First-principles data

r2SCAN+rVV10 gives Zn28.3Ga17.4O54.3 glass (remark: a learned potential made the glass) a mass density ρm of 5.366 g/cm3, a Young's modulus of 94.126 GPa, a mean cation coordination number of 4.254, an average bond distance of 1.943 Å and a ΔEf of -1.737 eV/atom. r²SCAN gives NiSc2Ca (Pmc21, #26) a mass per unit volume of 3.13 g/cm3, an energy relative to the most stable decomposition products of 38 meV atom⁻¹, an atomisation energy per atom of 3.91 eV/atom and a N(EF) of 0.91 per eV per atom. r2SCAN+U gives MnIn(BF4)F2 (C2) a mass per unit volume of 3.06 g/cm3. r2SCAN+rVV10 gives amorphous Si53Al37La10 oxide (remark: a learned potential made the glass) a mass density ρm of 3.044 g/cm3, a Young's modulus of 84.657 GPa, a mean cation coordination number of 4.406, an average bond distance of 1.830 Å and a ΔEf of -3.129 eV/atom. r2SCAN+rVV10 gives ThGe (Fm-3m) a mass per unit volume of 9.04 g/cm3, an energy relative to the most stable decomposition products of -134 meV atom⁻¹, an atomisation energy per atom of 6.11 eV/atom and a N(EF) of 0.24 per eV per atom. As measured, ThGe (Fm-3m) has a density of 9.15 g/cm³ (NaCl type, pycnometry). r²SCAN gives YbBO3 (R-3c, #167) a mass per unit volume of 6.75 g/cm3. r²SCAN predicts that SiO2 (I-42d, #122) has a mass per unit volume of 1.96 g/cm3, an energy relative to the most stable decomposition products of 364 meV atom⁻¹ and an atomisation energy per atom of 6.11 eV/atom. In the lab, SiO2 (hexagonal quartz-like) shows a density of 2.65 g/cm³. In the lab, SiO2 (phase not stated) shows a cohesive energy of 445.8 kcal/mol (crystalline). r2SCAN+rVV10 predicts that Ti0.84Zr0.16Ox glass (remark: a learned potential made the glass) has a mass density ρm of 4.285 g/cm3, a Young's modulus of 126.105 GPa, a mean cation coordination number of 5.890, an average bond distance of 1.983 Å and a ΔEf of -3.352 eV/atom.